Simulation summary

TlGa$_{3}$I$_{8}$ (C2/m, No. 12) was studied in r2SCAN+rVV10, where its convex hull distance ΔE$_{hull}$ equals 62 meV atom⁻¹, its atomization energy per atom equals 2.44 eV atom⁻¹, its mass density equals 4.63 g/cm³ and its formation energy per atom including spin-orbit coupling equals -0.487 eV atom⁻¹.
Within r2SCAN+U, Mn3O4 (C2/m) is found to have a convex hull distance ΔE$_{hull}$ of 27 meV atom⁻¹ and a mass density of 4.86 g/cm³. Experiment gives Mn3O4 (tetragonal, I41/amd) a density of 4.84 g/cm³ (298 K).
ZnMn3O10 (P1) was studied in r2SCAN+U+rVV10, where its convex hull distance ΔE$_{hull}$ equals 77 meV atom⁻¹ and its mass density equals 3.64 g/cm³.
Within r2SCAN meta-GGA, AgCuPO$_{4}$ (P2$_{1}$/c, No. 14) is found to have a convex hull distance ΔE$_{hull}$ of 3 meV atom⁻¹, an atomization energy per atom of 4.57 eV atom⁻¹ and a mass density of 5.40 g/cm³.
BiAsN (Cm, No. 8) was studied in r2SCAN+rVV10, where its convex hull distance ΔE$_{hull}$ equals 101 meV atom⁻¹, its atomization energy per atom equals 3.41 eV atom⁻¹, its mass density equals 5.67 g/cm³ and its formation energy per atom including spin-orbit coupling equals 0.085 eV atom⁻¹.
NaLaBr4 (P2/c) was studied in r2SCAN+rVV10, where its convex hull distance ΔE$_{hull}$ equals 77 meV atom⁻¹, its atomization energy per atom equals 3.94 eV atom⁻¹ and its mass density equals 3.97 g/cm³.
Within r2SCAN+rVV10, KLiSrCl$_{4}$ (P2$_{1}$/m, No. 11) is found to have a convex hull distance ΔE$_{hull}$ of 46 meV atom⁻¹, an atomization energy per atom of 3.87 eV atom⁻¹ and a mass density of 2.52 g/cm³.
Rb2Sm2US6 (C2/m) was studied in r2SCAN+rVV10 (remark: 4f levels left out), where its convex hull distance ΔE$_{hull}$ equals 15 meV atom⁻¹, its mass density equals 4.48 g/cm³ and its net moment of the non-4f electrons equals 0.00 μB per formula unit.
HfTe$_{4}$Br$_{6}$ (P-1, No. 2) was studied in r2SCAN+rVV10, where its convex hull distance ΔE$_{hull}$ equals 10 meV atom⁻¹, its atomization energy per atom equals 3.13 eV atom⁻¹, its mass density equals 5.01 g/cm³ and its formation energy per atom including spin-orbit coupling equals -0.803 eV atom⁻¹.
Within r2SCAN meta-GGA, Ba$_{4}$Mg(CN$_{2}$)$_{4}$F$_{2}$ (P2$_{1}$/c, No. 14) is found to have a convex hull distance ΔE$_{hull}$ of 0.0 meV atom⁻¹, an atomization energy per atom of 5.67 eV atom⁻¹ and a mass density of 4.47 g/cm³.
Within r2SCAN meta-GGA, NaRhGeO4 (Imma) is found to have a convex hull distance ΔE$_{hull}$ of 0.0 meV atom⁻¹, an atomization energy per atom of 4.69 eV atom⁻¹ and a mass density of 5.53 g/cm³.
C$_{10}$H$_{12}$Br$_{4}$O (P2$_{1}$, No. 4) was studied in r2SCAN+rVV10, where its convex hull distance ΔE$_{hull}$ equals 188 meV atom⁻¹, its atomization energy per atom equals 4.31 eV atom⁻¹ and its mass density equals 2.47 g/cm³.
Sr$_{4}$Ce$_{3}$NpN$_{8}$ (R-3m, No. 166) was studied in r2SCAN meta-GGA, where its convex hull distance ΔE$_{hull}$ equals 8 meV atom⁻¹, its atomization energy per atom equals 5.25 eV atom⁻¹, its mass density equals 6.82 g/cm³ and its formation energy per atom including spin-orbit coupling equals -1.395 eV atom⁻¹.
Within r2SCAN meta-GGA, NH4RbBr2 (I41/amd) is found to have a convex hull distance ΔE$_{hull}$ of 24 meV atom⁻¹, an atomization energy per atom of 3.10 eV atom⁻¹ and a mass density of 2.69 g/cm³.
K$_{2}$HfF$_{6}$ (Fm-3m, No. 225) was studied in r2SCAN meta-GGA, where its convex hull distance ΔE$_{hull}$ equals 92 meV atom⁻¹, its atomization energy per atom equals 5.10 eV atom⁻¹, its mass density equals 4.00 g/cm³ and its formation energy per atom including spin-orbit coupling equals -3.619 eV atom⁻¹. In the lab, K2HfF6 (C2/c) shows a density of 4.76 g/cm³.
rhombohedral NdOF was studied in r2SCAN meta-GGA (remark: 4f levels left out), where its convex hull distance ΔE$_{hull}$ equals 0.0 meV atom⁻¹ and its mass density equals 6.63 g/cm³. In the lab, NdOF (phase not stated) shows a density of 6.69 g/cm³.
Rb$_{2}$U$_{3}$MoO$_{12}$ (C2/m, No. 12) was studied in r2SCAN+U, where its convex hull distance ΔE$_{hull}$ equals 92 meV atom⁻¹ and its mass density equals 5.96 g/cm³.
Fr2RbF3 (Immm) was studied in r2SCAN meta-GGA, where its convex hull distance ΔE$_{hull}$ equals 12 meV atom⁻¹, its mass density equals 6.04 g/cm³ and its formation energy per atom including spin-orbit coupling equals -2.788 eV atom⁻¹.
Ac$_{3}$FeGa$_{2}$O$_{9}$ (P-3m1, No. 164) was studied in r2SCAN+U, where its convex hull distance ΔE$_{hull}$ equals 10 meV atom⁻¹, its mass density equals 9.11 g/cm³ and its formation energy per atom including spin-orbit coupling equals -2.968 eV atom⁻¹.
Within r2SCAN+U, Dy2NiMnO6 (P21/c) (remark: 4f levels left out) is found to have a convex hull distance ΔE$_{hull}$ of 0.0 meV atom⁻¹, a mass density of 8.22 g/cm³ and a net moment of the non-4f electrons of 5 μB per formula unit.
Within r2SCAN meta-GGA, K3NaTc2O8 (C2/m) is found to have a convex hull distance ΔE$_{hull}$ of 12 meV atom⁻¹, an atomization energy per atom of 4.61 eV atom⁻¹ and a mass density of 3.30 g/cm³.
Within r2SCAN meta-GGA, CeCrS$_{3}$ (Pnma, No. 62) is found to have a convex hull distance ΔE$_{hull}$ of 0.0 meV atom⁻¹, an atomization energy per atom of 5.01 eV atom⁻¹ and a mass density of 4.94 g/cm³.
C12H10AgN3O5 (C2) was studied in r2SCAN+rVV10, where its convex hull distance ΔE$_{hull}$ equals 408 meV atom⁻¹, its atomization energy per atom equals 4.91 eV atom⁻¹ and its mass density equals 2.08 g/cm³.
BaRu(AsO$_{4}$)$_{2}$ (P-3, No. 147) was studied in r2SCAN meta-GGA, where its convex hull distance ΔE$_{hull}$ equals 58 meV atom⁻¹, its atomization energy per atom equals 4.74 eV atom⁻¹ and its mass density equals 5.06 g/cm³.
Within r2SCAN+rVV10, Rb$_{11}$O$_{5}$I (C2/m, No. 12) is found to have a convex hull distance ΔE$_{hull}$ of 80 meV atom⁻¹, an atomization energy per atom of 2.58 eV atom⁻¹, a mass density of 3.86 g/cm³ and a formation energy per atom including spin-orbit coupling of -1.122 eV atom⁻¹.
Rb$_{6}$Cl$_{5}$F (C2/m, No. 12) was studied in r2SCAN+rVV10, where its convex hull distance ΔE$_{hull}$ equals 30 meV atom⁻¹, its atomization energy per atom equals 3.39 eV atom⁻¹ and its mass density equals 3.01 g/cm³.
CuN$_{4}$S$_{4}$Cl$_{2}$ (Pnma, No. 62) was studied in r2SCAN+rVV10, where its convex hull distance ΔE$_{hull}$ equals 410 meV atom⁻¹, its atomization energy per atom equals 3.30 eV atom⁻¹ and its mass density equals 2.66 g/cm³.
CsLi$_{3}$Y$_{2}$S$_{5}$ (Cmcm, No. 63) was studied in r2SCAN meta-GGA, where its convex hull distance ΔE$_{hull}$ equals 0.0 meV atom⁻¹, its atomization energy per atom equals 4.56 eV atom⁻¹ and its mass density equals 3.27 g/cm³.
NaYO$_{2}$ (C2/c, No. 15) was studied in r2SCAN meta-GGA, where its convex hull distance ΔE$_{hull}$ equals 0.0 meV atom⁻¹, its atomization energy per atom equals 5.77 eV atom⁻¹ and its mass density equals 4.40 g/cm³.
Rb$_{3}$TaTe$_{2}$Se$_{2}$ (Fmm2, No. 42) was studied in r2SCAN+rVV10, where its convex hull distance ΔE$_{hull}$ equals 29 meV atom⁻¹, its atomization energy per atom equals 3.79 eV atom⁻¹, its mass density equals 4.54 g/cm³ and its formation energy per atom including spin-orbit coupling equals -1.133 eV atom⁻¹.
Within r2SCAN+rVV10, Pu2H2IBr3 (P3m1) is found to have a convex hull distance ΔE$_{hull}$ of 3 meV atom⁻¹, an atomization energy per atom of 3.71 eV atom⁻¹ and a mass density of 7.27 g/cm³.
Within r2SCAN+rVV10, Cs3Sr2US6 (C2/m) is found to have a convex hull distance ΔE$_{hull}$ of 0.0 meV atom⁻¹, an atomization energy per atom of 4.50 eV atom⁻¹, a mass density of 4.45 g/cm³ and a formation energy per atom including spin-orbit coupling of -1.947 eV atom⁻¹.